HSE06+D3 gives Li2SnSiS4 [I-42m] a unit-cell volume of 298.7 Å³, a number of formula units Z of 2 and a volume per atom of 18.67 Å³.
r2SCAN+D3(BJ) predicts that LiBGeS4 [I-4, tetragonal] has a unit-cell volume of 261.8 Å³ and a number of formula units Z of 2.
r²SCAN gives Ca3ScAg4 [P4/mmm, tetragonal] a unit-cell volume (8 atoms) of 188.8 Å³.
MACE-MPA-0 (machine-learned potential) predicts that TiCu [R-3m, rhombohedral] has a unit-cell volume (hexagonal axes, Z = 3) of 87.00 Å³.
rVV10 predicts that PbGeBr4 [C2] has a unit-cell volume (Z = 2) of 396.2 Å³.
LAK predicts that rhombohedral LiNbO3 [R3c, rhombohedral] has a unit-cell volume (hexagonal axes) of 330.3 Å³ and a number of atoms in the cell of 30.
PBEsol+D3(BJ) predicts that Cu2In3 [P-3m1, trigonal] has a unit-cell volume (5 atoms) of 90.09 Å³.
SevenNet-l3i5 (machine-learned potential) gives Sc3Au2Ga [P4/mmm, tetragonal] a unit-cell volume (Z = 1) of 118.1 Å³.